Computed values

With DFT-r2SCAN, we obtain for Zn8Al (I4/mmm) an EFG Vzz (Al) of -0.05 ×10²¹ V/m², an asymmetry parameter of the electric field gradient at Al of 0.00, an absolute value of the nuclear quadrupole coupling constant of aluminum of 0.181 MHz and a highest Al NQR frequency of 0.054 MHz.
Calculations on Zr5MnSb3 (P-62m) with DFT-r2SCAN yield an EFG Vzz (Mn) of -4.20 ×10²¹ V/m², an asymmetry parameter of the electric field gradient at Mn of 0.01, an absolute value of the nuclear quadrupole coupling constant of manganese of 33.5 MHz and a highest Mn NQR frequency of 10.0 MHz.
With DFT-r2SCAN, we obtain for RhCu3 (Cmmm) an EFG Vzz (Rh) of 3.43 ×10²¹ V/m² and an asymmetry parameter of the electric field gradient at Rh of 0.60.
Calculations on ZrAgZn (P-6m2) with DFT-r2SCAN yield an EFG Vzz (Zn) of 6.16 ×10²¹ V/m², an asymmetry parameter of the electric field gradient at Zn of 0.00, an absolute value of the nuclear quadrupole coupling constant of zinc of 18.2 MHz and a highest Zn NQR frequency of 5.45 MHz.
Calculations on Y5Sn2Bi2 (Cmce) with r²SCAN+rVV10 yield an EFG Vzz (Sn) of 10.6 ×10²¹ V/m², an asymmetry parameter of the electric field gradient at Sn of 0.06, an EFG Vzz (Bi) of -10.5 ×10²¹ V/m², an asymmetry parameter of the electric field gradient at Bi of 0.67, an absolute value of the nuclear quadrupole coupling constant of bismuth of 107 MHz and a highest Bi NQR frequency of 17.1 MHz.
With DFT-r2SCAN, we obtain for V13Mn2 (P-1) an EFG Vzz (Mn) of -0.97 ×10²¹ V/m², an asymmetry parameter of the electric field gradient at Mn of 0.84, an absolute value of the nuclear quadrupole coupling constant of manganese of 7.77 MHz and a highest Mn NQR frequency of 2.11 MHz.
Calculations on La6Sb4O12Te3 (Fd-3m) with DFT-r2SCAN yield an EFG Vzz (La) of -15.5 ×10²¹ V/m², an asymmetry parameter of the electric field gradient at La of 0.84, an absolute value of the nuclear quadrupole coupling constant of lanthanum of 77.4 MHz, a highest La NQR frequency of 15.3 MHz, an EFG Vzz (Sb) of -32.3 ×10²¹ V/m² and an asymmetry parameter of the electric field gradient at Sb of 0.00.
With DFT-r2SCAN, we obtain for Sr4Mg3Zn (P4/mmm) an EFG Vzz (Zn) of -0.04 ×10²¹ V/m².
With DFT-r2SCAN, we obtain for Mg2RhGe (P63/mmc) an EFG Vzz (Ge) of 16.9 ×10²¹ V/m², an asymmetry parameter of the electric field gradient at Ge of 0.00, an absolute value of the nuclear quadrupole coupling constant of germanium of 80.3 MHz and a highest Ge NQR frequency of 13.4 MHz.
With DFT-r2SCAN, we obtain for Ni2AgGa2 (P4/mbm) an EFG Vzz (Ga) of -3.43 ×10²¹ V/m², an asymmetry parameter of the electric field gradient at Ga of 0.00, an absolute value of the nuclear quadrupole coupling constant of gallium of 14.2 MHz and a highest Ga NQR frequency of 7.10 MHz.
With DFT-r2SCAN, we obtain for PrAg2Ge2 (I4/mmm) an EFG Vzz (Ag) of -3.25 ×10²¹ V/m², an asymmetry parameter of the electric field gradient at Ag of 0.00, an EFG Vzz (Ge) of 5.27 ×10²¹ V/m², an asymmetry parameter of the electric field gradient at Ge of 0.00, an absolute value of the nuclear quadrupole coupling constant of germanium of 25.0 MHz and a highest Ge NQR frequency of 4.16 MHz.
With DFT-r2SCAN, we obtain for Ca3PdAl3 (C2/m) an EFG Vzz (Pd) of -5.40 ×10²¹ V/m², an asymmetry parameter of the electric field gradient at Pd of 0.28, an absolute value of the nuclear quadrupole coupling constant of palladium of 86.1 MHz and a highest Pd NQR frequency of 25.4 MHz.